monoclinic Ta2O5(110)/cubic NaCl(110) junction, coincidence cell 3 by r2SCAN+rVV10 with HSE06 band edges -> valence band lineup (Ta2O5 measured from NaCl) 0.362 eV, conduction band lineup (Ta2O5 measured from NaCl) -1.64 eV
antiperovskite Sr3BiN(110)/monoclinic ZrS3(001) junction by r2SCAN+rVV10 with HSE06 band edges -> valence band lineup (Sr3BiN measured from ZrS3) 1.83 eV, conduction band lineup (Sr3BiN measured from ZrS3) 0.586 eV
I41/a SrZnF4(001) on F-43m GaAs(110), fit 2 by r2SCAN+rVV10 with HSE06 band edges -> valence band lineup (SrZnF4 measured from GaAs) -4.99 eV, conduction band lineup (SrZnF4 measured from GaAs) 1.36 eV
cubic BAs(111)B/cubic K2PtCl6(111) junction by r2SCAN+rVV10 with HSE06 band edges -> valence band lineup (BAs measured from K2PtCl6) 2.20 eV, conduction band lineup (BAs measured from K2PtCl6) 1.03 eV
pyrochlore Ca2Ta2O7(100)/SiO2(001) (P41212) junction by r2SCAN+rVV10 with HSE06 band edges -> valence band lineup (Ca2Ta2O7 measured from SiO2) 3.13 eV, conduction band lineup (Ca2Ta2O7 measured from SiO2) -0.71 eV
cubic CaO(100)/cubic Gd3Ga5O12(110) junction by r2SCAN+rVV10 with HSE06 band edges (remark: 4f levels left out) -> valence band lineup (CaO measured from Gd3Ga5O12) 0.63 eV, conduction band lineup (CaO measured from Gd3Ga5O12) 0.74 eV
cubic CdSe(100)/cubic BaSnO3(100) junction, coincidence cell 3 by r2SCAN+rVV10 with HSE06 band edges -> valence band lineup (CdSe measured from BaSnO3) 1.72 eV, conduction band lineup (CdSe measured from BaSnO3) 0.526 eV
rhombohedral RbSmO2(10-14)/tetragonal InGaSb2(100) [zincblende (110)] junction by r2SCAN+rVV10 with HSE06 band edges (remark: 4f levels left out) -> valence band lineup (RbSmO2 measured from InGaSb2) -2.38 eV, conduction band lineup (RbSmO2 measured from InGaSb2) 2.40 eV
tetragonal InGaAs2(112) [zincblende (110)]/tetragonal ZnSnP2(110) junction, coincidence cell 3 by r2SCAN+rVV10 with HSE06 band edges (remark: not checked against measurements) -> valence band lineup (InGaAs2 measured from ZnSnP2) 0.48 eV, conduction band lineup (InGaAs2 measured from ZnSnP2) -0.67 eV
cubic CuI(110)/tetragonal AlInAs2(112) [zincblende (110)] junction, coincidence cell 2 by r2SCAN+rVV10 with dielectric-dependent hybrid r2SCAN band edges (remark: not checked against measurements) -> valence band lineup (CuI measured from AlInAs2) -0.27 eV, conduction band lineup (CuI measured from AlInAs2) 1.07 eV
Pnma CaTiO3(100) on Immm CsS(101) by r2SCAN+rVV10 with HSE06 band edges -> valence band lineup (CaTiO3 measured from CsS) -1.30 eV, conduction band lineup (CaTiO3 measured from CsS) -0.0805 eV
cubic MgS(100)/cubic AgBr(100) junction by r2SCAN+rVV10 with HSE06 band edges -> valence band lineup (MgS measured from AgBr) -0.757 eV, conduction band lineup (MgS measured from AgBr) 1.13 eV